Simulation summary

Within r2SCAN shifted to the HSE06 gap, Al₂CaGeO₆ (space group R3̄) is found to have a direct optical absorption onset E_onset at 1 μm⁻¹ of 6.72 eV, a calculated offset of the absorption onset above the band gap of 0.11 eV, a direct optical absorption onset E_onset at 10 μm⁻¹ of 7.15 eV, an absorption coefficient at 589 nm from direct transitions of 0.00 per μm and an ideal solar conversion efficiency of a 0.5 micron thick PV cell without phonon-assisted absorption of 0.0 %.
Within r2SCAN shifted to the HSE06 gap, BiNbO4 (space group C2) is found to have a direct optical absorption onset E_onset at 1 μm⁻¹ of 4.59 eV, a calculated offset of the absorption onset above the band gap of 0.91 eV, a direct optical absorption onset E_onset at 10 μm⁻¹ of 4.82 eV, an absorption coefficient at 589 nm from direct transitions of 0.00 per μm and an ideal solar conversion efficiency of a 0.5 micron thick PV cell without phonon-assisted absorption of 0.0 %.
Within r2SCAN shifted to the HSE06 gap, HfPdKF₇ (space group Pnna) is found to have a direct optical absorption onset E_onset at 1 μm⁻¹ of 4.10 eV, a calculated offset of the absorption onset above the band gap of 0.02 eV, a direct optical absorption onset E_onset at 10 μm⁻¹ of 4.31 eV, an absorption coefficient at 589 nm from direct transitions of 0.00 per μm and an ideal solar conversion efficiency of a 0.5 micron thick PV cell without phonon-assisted absorption of 0.0 %.
Within r2SCAN shifted to the HSE06 gap, Mg₂VO₇P (space group Cm) is found to have a direct optical absorption onset E_onset at 1 μm⁻¹ of 4.71 eV, a calculated offset of the absorption onset above the band gap of 0.05 eV, a direct optical absorption onset E_onset at 10 μm⁻¹ of 4.81 eV, an absorption coefficient at 589 nm from direct transitions of 0.00 per μm and an ideal solar conversion efficiency of a 0.5 micron thick PV cell without phonon-assisted absorption of 0.0 %.
C₁₂H₂₆Br₂N₂O₂ (space group P1̄) was studied in r2SCAN+rVV10 shifted to the HSE06 gap, where its direct optical absorption onset E_onset at 1 μm⁻¹ equals 6.47 eV, its calculated offset of the absorption onset above the band gap equals 0.06 eV, its direct optical absorption onset E_onset at 10 μm⁻¹ equals 6.91 eV, its absorption coefficient at 589 nm from direct transitions equals 0.00 per μm and its ideal solar conversion efficiency of a 0.5 micron thick PV cell without phonon-assisted absorption equals 0.0 %.
BiK₃O₄ (space group P1̄) was studied in r2SCAN shifted to the HSE06 gap, where its direct optical absorption onset E_onset at 1 μm⁻¹ equals 3.13 eV, its calculated offset of the absorption onset above the band gap equals 0.21 eV, its direct optical absorption onset E_onset at 10 μm⁻¹ equals 3.70 eV, its absorption coefficient at 589 nm from direct transitions equals 0.00 per μm and its ideal solar conversion efficiency of a 0.5 micron thick PV cell without phonon-assisted absorption equals 3.7 %.
MgYCsI₆ (space group P312) was studied in r2SCAN shifted to the HSE06 gap with spin–orbit coupling, where its direct optical absorption onset E_onset at 1 μm⁻¹ equals 3.92 eV, its calculated offset of the absorption onset above the band gap equals 0.06 eV, its direct optical absorption onset E_onset at 10 μm⁻¹ equals 4.20 eV, its absorption coefficient at 589 nm from direct transitions equals 0.00 per μm and its ideal solar conversion efficiency of a 0.5 micron thick PV cell without phonon-assisted absorption equals 0.1 %.
SrPtSeO6 (space group P312) was studied in r2SCAN shifted to the HSE06 gap, where its direct optical absorption onset E_onset at 1 μm⁻¹ equals 4.11 eV, its calculated offset of the absorption onset above the band gap equals 0.07 eV, its direct optical absorption onset E_onset at 10 μm⁻¹ equals 4.41 eV, its absorption coefficient at 589 nm from direct transitions equals 0.00 per μm and its ideal solar conversion efficiency of a 0.5 micron thick PV cell without phonon-assisted absorption equals 0.0 %.
cadmium fluorosulfate (CdS₂O₆F₂) (space group P3̄) was studied in r2SCAN+rVV10 shifted to the HSE06 gap, where its direct optical absorption onset E_onset at 1 μm⁻¹ equals 7.66 eV, its calculated offset of the absorption onset above the band gap equals 1.11 eV, its direct optical absorption onset E_onset at 10 μm⁻¹ equals 8.09 eV, its absorption coefficient at 589 nm from direct transitions equals 0.00 per μm and its ideal solar conversion efficiency of a 0.5 micron thick PV cell without phonon-assisted absorption equals 0.0 %.
Within r2SCAN+U shifted to the HSE06 gap, GaFeNiO₄ (space group Imma) is found to have a direct optical absorption onset E_onset at 1 μm⁻¹ of 3.30 eV, a calculated offset of the absorption onset above the band gap of 0.25 eV, a direct optical absorption onset E_onset at 10 μm⁻¹ of 3.56 eV, an absorption coefficient at 589 nm from direct transitions of 0.00 per μm and an ideal solar conversion efficiency of a 0.5 micron thick PV cell without phonon-assisted absorption of 2.1 %.
Within r2SCAN+rVV10 shifted to the HSE06 gap, Cs₄GeBr₆ (space group R3̄c) is found to have a direct optical absorption onset E_onset at 1 μm⁻¹ of 4.37 eV, a calculated offset of the absorption onset above the band gap of 0.03 eV, a direct optical absorption onset E_onset at 10 μm⁻¹ of 4.50 eV, an absorption coefficient at 589 nm from direct transitions of 0.00 per μm and an ideal solar conversion efficiency of a 0.5 micron thick PV cell without phonon-assisted absorption of 0.0 %.
Within r2SCAN+rVV10 shifted to the HSE06 gap, Ag₃Y₂HoS₆ (space group C2/m) (remark: 4f levels left out) is found to have a direct optical absorption onset E_onset at 1 μm⁻¹ of 3.40 eV, a calculated offset of the absorption onset above the band gap of 0.42 eV, a direct optical absorption onset E_onset at 10 μm⁻¹ of 3.57 eV, an absorption coefficient at 589 nm from direct transitions of 0.00 per μm and an ideal solar conversion efficiency of a 0.5 micron thick PV cell without phonon-assisted absorption of 1.7 %.
Within r2SCAN+U shifted to the HSE06 gap, cobalt pyroborate (Co₂B₂O₅) (space group P1̄) is found to have a direct optical absorption onset E_onset at 1 μm⁻¹ of 4.76 eV, a calculated offset of the absorption onset above the band gap of 0.24 eV, a direct optical absorption onset E_onset at 10 μm⁻¹ of 5.94 eV, an absorption coefficient at 589 nm from direct transitions of 0.00 per μm and an ideal solar conversion efficiency of a 0.5 micron thick PV cell without phonon-assisted absorption of 0.0 %.
FrLa(CO3)2 (space group C2/c) was studied in r2SCAN shifted to the HSE06 gap, where its direct optical absorption onset E_onset at 1 μm⁻¹ equals 6.28 eV, its calculated offset of the absorption onset above the band gap equals 0.27 eV, its direct optical absorption onset E_onset at 10 μm⁻¹ equals 6.76 eV, its absorption coefficient at 589 nm from direct transitions equals 0.00 per μm and its ideal solar conversion efficiency of a 0.5 micron thick PV cell without phonon-assisted absorption equals 0.0 %.
Within r2SCAN+rVV10 shifted to the HSE06 gap, C₆H₁₂N₂O₅S (space group P1̄) is found to have a direct optical absorption onset E_onset at 1 μm⁻¹ of 4.56 eV, a calculated offset of the absorption onset above the band gap of 0.13 eV, a direct optical absorption onset E_onset at 10 μm⁻¹ of 5.26 eV, an absorption coefficient at 589 nm from direct transitions of 0.00 per μm and an ideal solar conversion efficiency of a 0.5 micron thick PV cell without phonon-assisted absorption of 0.0 %.
FePbCa₂Cl₈ (space group P2/m) was studied in r2SCAN+U+rVV10 shifted to the HSE06 gap, where its direct optical absorption onset E_onset at 1 μm⁻¹ equals 4.32 eV, its calculated offset of the absorption onset above the band gap equals 0.42 eV, its direct optical absorption onset E_onset at 10 μm⁻¹ equals 5.42 eV, its absorption coefficient at 589 nm from direct transitions equals 0.00 per μm and its ideal solar conversion efficiency of a 0.5 micron thick PV cell without phonon-assisted absorption equals 0.0 %.
Within r2SCAN shifted to the HSE06 gap, Li2SrP2O7 (space group R32) is found to have a direct optical absorption onset E_onset at 1 μm⁻¹ of 7.55 eV, a calculated offset of the absorption onset above the band gap of 0.73 eV, a direct optical absorption onset E_onset at 10 μm⁻¹ of 8.68 eV, an absorption coefficient at 589 nm from direct transitions of 0.00 per μm and an ideal solar conversion efficiency of a 0.5 micron thick PV cell without phonon-assisted absorption of 0.0 %.
Cs2SrBr2Cl2 (space group I4/mmm) was studied in r2SCAN+rVV10 shifted to the HSE06 gap, where its direct optical absorption onset E_onset at 1 μm⁻¹ equals 5.81 eV, its calculated offset of the absorption onset above the band gap equals 0.06 eV, its direct optical absorption onset E_onset at 10 μm⁻¹ equals 6.60 eV, its absorption coefficient at 589 nm from direct transitions equals 0.00 per μm and its ideal solar conversion efficiency of a 0.5 micron thick PV cell without phonon-assisted absorption equals 0.0 %.
CrV2O6 (space group P-1) was studied in r2SCAN+U shifted to the HSE06 gap, where its direct optical absorption onset E_onset at 1 μm⁻¹ equals 2.84 eV, its calculated offset of the absorption onset above the band gap equals 0.08 eV, its direct optical absorption onset E_onset at 10 μm⁻¹ equals 2.97 eV, its absorption coefficient at 589 nm from direct transitions equals 0.00 per μm and its ideal solar conversion efficiency of a 0.5 micron thick PV cell without phonon-assisted absorption equals 6.3 %.
Within r2SCAN shifted to the HSE06 gap, Ag2PbZrF8 (space group Pmmm) is found to have a direct optical absorption onset E_onset at 1 μm⁻¹ of 5.22 eV, a calculated offset of the absorption onset above the band gap of 0.36 eV, a direct optical absorption onset E_onset at 10 μm⁻¹ of 5.58 eV, an absorption coefficient at 589 nm from direct transitions of 0.00 per μm and an ideal solar conversion efficiency of a 0.5 micron thick PV cell without phonon-assisted absorption of 0.0 %.
WO(P2O7) (space group Pnma) was studied in r2SCAN+rVV10 shifted to the HSE06 gap, where its direct optical absorption onset E_onset at 1 μm⁻¹ equals 3.75 eV, its calculated offset of the absorption onset above the band gap equals 0.11 eV, its direct optical absorption onset E_onset at 10 μm⁻¹ equals 4.82 eV, its absorption coefficient at 589 nm from direct transitions equals 0.00 per μm and its ideal solar conversion efficiency of a 0.5 micron thick PV cell without phonon-assisted absorption equals 0.3 %.
MnBi₂Cl₈ (space group C2/m) was studied in r2SCAN+U+rVV10 shifted to the HSE06 gap, where its direct optical absorption onset E_onset at 1 μm⁻¹ equals 3.54 eV, its calculated offset of the absorption onset above the band gap equals 0.07 eV, its direct optical absorption onset E_onset at 10 μm⁻¹ equals 4.82 eV, its absorption coefficient at 589 nm from direct transitions equals 0.00 per μm and its ideal solar conversion efficiency of a 0.5 micron thick PV cell without phonon-assisted absorption equals 0.9 %.
Within r2SCAN shifted to the HSE06 gap, K3NaP2O7 (space group C2221) is found to have a direct optical absorption onset E_onset at 1 μm⁻¹ of 7.66 eV, a calculated offset of the absorption onset above the band gap of 1.24 eV, a direct optical absorption onset E_onset at 10 μm⁻¹ of 8.39 eV, an absorption coefficient at 589 nm from direct transitions of 0.00 per μm and an ideal solar conversion efficiency of a 0.5 micron thick PV cell without phonon-assisted absorption of 0.0 %.
Ag(C₄H₄N₂)(NO₂) (space group C2/c) was studied in r2SCAN+rVV10 shifted to the HSE06 gap, where its direct optical absorption onset E_onset at 1 μm⁻¹ equals 2.95 eV, its calculated offset of the absorption onset above the band gap equals 0.06 eV, its direct optical absorption onset E_onset at 10 μm⁻¹ equals 4.84 eV, its absorption coefficient at 589 nm from direct transitions equals 0.00 per μm and its ideal solar conversion efficiency of a 0.5 micron thick PV cell without phonon-assisted absorption equals 4.7 %.